Computed values

crystal; space group; functional; result
orthorhombic LaCu₃Zn₂ intermetallic; Cmcm; r2SCAN; "interband ε2 (3 eV) 11; interband ε2 (5 eV) 6.5"
tetragonal Ba₅Zn₄Al intermetallic; P4/mmm; r2SCAN; "interband ε2 (3 eV) 3.7; interband ε2 (5 eV) 2.9"
monoclinic RhLa₄Se₂S; P2/m; r2SCAN+rVV10; "interband ε2 (0.5 eV) 32; interband ε2 (0.75 eV) 20; interband ε2 (1 eV) 11; interband ε2 (1.25 eV) 7.3; interband ε2 (1.5 eV) 7.7; interband ε2 (2 eV) 6.4"
orthorhombic Pd₃Pt intermetallic; Cmmm; r2SCAN; "interband ε2 (3 eV) 10; interband ε2 (5 eV) 4.4"
orthorhombic SrRh₂Ge (strontium rhodium germanide); Cmcm; r2SCAN; "interband ε2 (0.5 eV) 58; interband ε2 (0.75 eV) 46; interband ε2 (1 eV) 39; interband ε2 (1.25 eV) 29; interband ε2 (1.5 eV) 21; interband ε2 (2 eV) 14"
rhombohedral RuPt₂Au intermetallic; R3̄m; r2SCAN; "interband ε2 (3 eV) 13; interband ε2 (5 eV) 5.0"
rhombohedral BaSr₂Zn₂Ga₂ intermetallic; R3̄m; r2SCAN+rVV10; "interband ε2 (3 eV) 3.4; interband ε2 (5 eV) 4.9"
rhombohedral Sc₄Ir₃Pt intermetallic; R3̄m; r2SCAN; "interband ε2 (0.5 eV) 91; interband ε2 (0.75 eV) 37; interband ε2 (1 eV) 26; interband ε2 (1.25 eV) 21; interband ε2 (1.5 eV) 15; interband ε2 (2 eV) 9.5"